Computed values

compound  symmetry  case  functional  remark  formation energy per atom [eV per atom]  experiment
rhombohedral BeSiF6  R-3  -  r²SCAN+rVV10  -  -3.4  -
triclinic MoTe4Br  P-1  -  r²SCAN+rVV10  -  -0.3  -
orthorhombic LaNi2AsN  Cmcm  -  DFT (r2SCAN)  -  -0.8  -
tetragonal KAgBi3  I4mm  -  DFT (r2SCAN)  -  -0.1  -
dolomite CaMgC2O6  R-3  -  DFT (PBEsol)  -  -2.3  formation enthalpy -2326.3 kJ/mol, or -2.411 eV/atom (dolomite, 298 K)
orthorhombic LuYO2I2  Pmma  -  r²SCAN+rVV10  -  -3.0  -
orthorhombic MgZnTiO4  Imma  -  DFT (r2SCAN)  -  -2.8  -
tetragonal Na2CdCl4  P-4  -  r²SCAN+rVV10  -  -1.8  -
rhombohedral RhTe6Br3  R-3c  no spin  DFT (PBE)  -  -0.3  -
orthorhombic SrPdAl2  Cmcm  -  DFT (r2SCAN)  -  -0.7  -
rhombohedral Pt3Be2Te2  R-3m  -  rev-vdW-DF2  -  -0.4  -
W2IrPt  Pmm2  -  DFT (PBE)  doubtful: it includes the strain energy of another functional's geometry  -0.3  -